| crystal | symmetry | case | theory | remark | result |
|---|---|---|---|---|---|
| wurtzite zinc(II) oxide | - | S replacing O paired with Cu replacing Zn | r2SCAN meta-GGA | Cu_Zn–S_O can rearrange into a lower defect; at or just beyond a band edge in HSE06 | acceptor ionization energy (0/−) 1.60 eV |
| LaBiO3 | R-3 | (0001) surface, 9.9 Å film | HSE03 | - | valence band maximum below the vacuum level 2.61 eV |